formula; symmetry; functional; volume of the conventional unit cell [Å³]; number of atoms in the cell
Ag2Al3La; No. 191; DFT-r2SCAN; 119.3; 6